Simulation summary

DFT (LDA) gives Au1 Rb1 S2 Se1 (#15) a cell volume V of 497.4 Å³ and a number of atoms in the cell of 20.
DFT-PBEsol predicts that Co1 In1 Ni1 (#194) (remark: doubtful) has a cell volume V (6 atoms) of 80.19 Å³ and a volume per atom of 13.36 Å³.
DFT-r2SCAN predicts that lithium hafnate (#15) has a cell volume V of 238.6 Å³ and a number of atoms in the cell of 24.
r²SCAN+rVV10 predicts that Cs2 I5 O1 Pa1 (#107) has a cell volume V of 792.4 Å³ and a number of formula units Z of 2.
r²SCAN+rVV10 gives F2 Nb1 Te1 (#63) a cell volume V of 277.0 Å³ and a number of formula units Z of 4.
DFT-HSE06 predicts that S4 Ti5 (#87) has a cell volume V (Z = 2) of 289.6 Å³.
AM05 gives Ag1 Al1 Cu1 (#156) a cell volume V of 43.57 Å³ and a number of atoms in the cell of 3.
DFT-PBEsol predicts that AgScGeS4 (I-4) has a cell volume V (Z = 2) of 337.2 Å³ and a volume per atom of 24.09 Å³.
DFT-r2SCAN gives H4 K3 Pd2 Rb1 (#38) a cell volume V of 429.1 Å³, a number of formula units Z of 2 and a volume per atom of 21.46 Å³.
r²SCAN+rVV10 gives zirconyl carbonate (#57) a cell volume V (24 atoms) of 300.5 Å³ and a volume per atom of 12.52 Å³.
r²SCANh gives enargite-type copper thiophosphate a cell volume V of 275.4 Å³, a number of formula units Z of 2 and a volume per atom of 17.21 Å³.
PET-MAD-S 1.6 (machine-learned potential) predicts that Hf1 Mg2 O4 (#74) has a cell volume V (Z = 4) of 327.5 Å³.